When tetragonal AlCr2V3 in No. 123 is calculated with r²SCAN, the E_above_hull is 103 meV atom⁻¹, the cohesive energy per atom is 4.18 eV per atom, the N(EF) is 0.68 per eV per atom, the band value of the electronic specific heat coefficient is 9.60 mJ/(mol K²) and the theoretical density is 5.84 g cm⁻³.
When a-Hf0.68Zr0.17Al0.1Si0.05O1.95 is calculated with r²SCAN+rVV10 (remark: a learned potential made the glass), the vibrational entropy at room temperature is 2.29 k_B per atom and the zero point energy EZP is 71.6 meV atom⁻¹.
We ran r²SCAN on orthorhombic In2Ba in No. 74 and found that its vib. entropy (50 K) is 28.2 J/(mol K), its vib. entropy (100 K) is 67.2 J/(mol K), its vib. entropy (200 K) is 115.2 J/(mol K), its vib. entropy (298 K) is 144.3 J/(mol K), its vib. entropy (600 K) is 196.2 J/(mol K) and its vib. entropy (1000 K) is 234.3 J/(mol K).
When Ag6MnF12 in R-3 is calculated with r²SCAN, the E_above_hull is 7 meV atom⁻¹, the cohesive energy per atom is 3.28 eV per atom, the N(EF) is 0.40 per eV per atom, the band value of the electronic specific heat coefficient is 18.1 mJ/(mol K²) and the theoretical density is 5.59 g cm⁻³.
When a-SiCaOxNy (Si:Ca = 61:39, O:N = 55:45) is calculated with r²SCAN+rVV10 (remark: a learned potential made the glass), the vibrational entropy at room temperature is 1.83 k_B per atom and the zero point energy EZP is 91.5 meV atom⁻¹.
When tetragonal PtRh(001) in No. 129 (t_film = 7.7 Å) is calculated with PBEsol+DMFT, the Sommerfeld coefficient is 7.750 mJ/(mol K²).
When hexagonal Al3NiCoIrZr3 in No. 174 is calculated with PBEsol+DMFT, the Sommerfeld coefficient is 11.646 mJ/(mol K²).
When monoclinic Y7PS5 in No. 12 is calculated with r²SCAN, the E_above_hull is 54 meV atom⁻¹, the cohesive energy per atom is 5.62 eV per atom, the N(EF) is 0.45 per eV per atom, the band value of the electronic specific heat coefficient is 13.8 mJ/(mol K²) and the theoretical density is 4.68 g cm⁻³.
When tetragonal PtMnZr2 in No. 123 is calculated with r²SCAN, the E_above_hull is 116 meV atom⁻¹, the cohesive energy per atom is 5.63 eV per atom, the N(EF) is 0.74 per eV per atom, the band value of the electronic specific heat coefficient is 7.00 mJ/(mol K²), the theoretical density is 9.66 g cm⁻³ and the formation energy per atom including spin-orbit coupling is -0.553 eV per atom.
We ran r²SCAN+rVV10 on orthorhombic lanthanum oxynitrate (LaO(NO3)) in No. 54 and found that its vib. entropy (50 K) is 12.0 J/(mol K), its vib. entropy (100 K) is 39.0 J/(mol K), its vib. entropy (200 K) is 87.6 J/(mol K), its vib. entropy (298 K) is 124.8 J/(mol K), its vib. entropy (600 K) is 205.8 J/(mol K) and its vib. entropy (1000 K) is 274.8 J/(mol K).
We ran PBEsol+DMFT on rhombohedral GaNiIrBa in No. 160 and found that its Sommerfeld coefficient is 9.936 mJ/(mol K²).
We ran r²SCAN on monoclinic CuAg3F7 in No. 8 and found that its E_above_hull is 47 meV atom⁻¹, its cohesive energy per atom is 3.11 eV per atom, its N(EF) is 0.17 per eV per atom, its band value of the electronic specific heat coefficient is 4.3 mJ/(mol K²) and its theoretical density is 5.82 g cm⁻³.
When rhombohedral Ga4Ir2Mn in No. 166 is calculated with r²SCAN, the E_above_hull is 0.0 meV atom⁻¹, the cohesive energy per atom is 4.62 eV per atom, the N(EF) is 0.25 per eV per atom, the band value of the electronic specific heat coefficient is 4.13 mJ/(mol K²), the theoretical density is 11.25 g cm⁻³ and the formation energy per atom including spin-orbit coupling is -0.485 eV per atom.
When Sr2PdScO6 in P21/c is calculated with r²SCAN, the isochoric molar heat capacity at 50 K is 37 J/(mol K), the isochoric molar heat capacity at 100 K is 95 J/(mol K), the isochoric molar heat capacity at 200 K is 168 J/(mol K), the isochoric molar heat capacity at 298 K is 203 J/(mol K), the isochoric molar heat capacity at 600 K is 235 J/(mol K) and the isochoric molar heat capacity at 1000 K is 244 J/(mol K).
We ran r²SCAN on tetragonal In2LaCa in No. 123 and found that its E_above_hull is 13 meV atom⁻¹, its cohesive energy per atom is 3.31 eV per atom, its N(EF) is 0.57 per eV per atom, its band value of the electronic specific heat coefficient is 5.40 mJ/(mol K²) and its theoretical density is 5.73 g cm⁻³.
When Pt2Au3Zn4 in C2/m is calculated with r²SCAN, the E_above_hull is 40 meV atom⁻¹, the cohesive energy per atom is 3.41 eV per atom, the N(EF) is 0.22 per eV per atom, the band value of the electronic specific heat coefficient is 4.59 mJ/(mol K²), the theoretical density is 15.08 g cm⁻³ and the formation energy per atom including spin-orbit coupling is -0.344 eV per atom.
When tetragonal Pt2Rh5Cr in No. 139 is calculated with r²SCAN, the E_above_hull is 35 meV atom⁻¹, the cohesive energy per atom is 5.38 eV per atom, the N(EF) is 0.94 per eV per atom, the band value of the electronic specific heat coefficient is 17.76 mJ/(mol K²), the theoretical density is 14.17 g cm⁻³ and the formation energy per atom including spin-orbit coupling is -0.118 eV per atom.
We ran r²SCAN on Ag3ZrCl2F6 in C2/m and found that its E_above_hull is 51 meV atom⁻¹, its cohesive energy per atom is 4.04 eV per atom, its N(EF) is 0.29 per eV per atom, its band value of the electronic specific heat coefficient is 8.3 mJ/(mol K²) and its theoretical density is 4.75 g cm⁻³.
In experiments on Li2S (Fm-3m), the standard entropy is 60.7 J/(mol K) (cubic, 298 K). We ran r²SCAN on cubic lithium sulfide (Li2S) and found that its vib. entropy (50 K) is 1.5 J/(mol K), its vib. entropy (100 K) is 10.2 J/(mol K), its vib. entropy (200 K) is 36.0 J/(mol K), its vib. entropy (298 K) is 58.8 J/(mol K), its vib. entropy (600 K) is 106.2 J/(mol K) and its vib. entropy (1000 K) is 143.1 J/(mol K).
We ran PBEsol+DMFT on Zr2MoAu in Fm-3m and found that its Sommerfeld coefficient is 8.780 mJ/(mol K²).
When tetragonal Fe3B2 in No. 127 is calculated with r²SCAN, harmonic, at constant volume, the harmonic heat capacity at 298 K by r2SCAN is 95.5 J/(mol K).
We ran r²SCAN on orthorhombic CoFeB2 in No. 38 and found that its E_above_hull is 36 meV atom⁻¹, its N(EF) is 0.43 per eV per atom, its band value of the electronic specific heat coefficient is 4.04 mJ/(mol K²) and its theoretical density is 7.27 g cm⁻³.
When triclinic V4MnCoO12 in No. 1 is calculated with r²SCAN+U, the isochoric molar heat capacity at 50 K is 58 J/(mol K), the isochoric molar heat capacity at 100 K is 151 J/(mol K), the isochoric molar heat capacity at 200 K is 268 J/(mol K), the isochoric molar heat capacity at 298 K is 329 J/(mol K), the isochoric molar heat capacity at 600 K is 407 J/(mol K) and the isochoric molar heat capacity at 1000 K is 432 J/(mol K).
We ran r²SCAN on rhombohedral Sn4V6Zr in No. 166 and found that its E_above_hull is 39 meV atom⁻¹, its cohesive energy per atom is 4.46 eV per atom, its N(EF) is 0.44 per eV per atom, its band value of the electronic specific heat coefficient is 11.6 mJ/(mol K²), its theoretical density is 7.57 g cm⁻³ and its formation energy per atom including spin-orbit coupling is -0.211 eV per atom.